DFT results

| crystal | space group | theory | energy above hull (E_hull) [meV per atom] | atomization energy per atom [eV/atom] | density of states at the Fermi energy [per eV per atom] | unrenormalized Sommerfeld coefficient γ_0 [mJ/(mol K²)] | D_calc [g/cc] |
|---|---|---|---|---|---|---|---|
| ordered ScSe0.25S0.75 | Cmmm | r2SCAN | 32 | 5.48 | 0.46 | 2.18 | 4.01 |